Crystal; Space group; Case; Theory; Result
C18H20CuN4O6; P-1; (1-11) surface, ending in H over OH4, from the bulk band edges; r2SCAN+rVV10; conduction band minimum below the vacuum level 3.81 eV
monoclinic Sb2Ga2SSe5; Cm; uniaxial [001] strain of +0.75%; HSE06+D3; "unit-cell parameter a 19.98 Å; b-axis lattice constant 3.719 Å; cell length c 6.937 Å; density 5.454 g/cm^3; mean NN distance 2.576 Å; shortest bond length from Ga to its first coordination sphere 2.469 Å"
rhombohedral LaLuO3; R-3c; p-type conduction; r2SCAN with spin–orbit coupling; "thermopower at 900 K for a doping level of 1e+18 cm⁻³ 805 μV/K; thermopower at 900 K for a doping level of 1e+19 cm⁻³ 606 μV/K; thermopower at 900 K for a doping level of 1e+20 cm⁻³ 410 μV/K; thermopower at 900 K for a doping level of 1e+21 cm⁻³ 221 μV/K"
monoclinic Lu2Ti2O7; C2/m; 600 K; r²SCAN; "lattice contribution to the thermal conductivity along a within one grain of size 100 nm 2.7 W/m-K; lattice thermal conductivity κ_L of an individual 100 nm crystallite along the b axis 2.1 W/m-K; c-axis lattice thermal conductivity of a single 100 nm grain 2.2 W/m-K"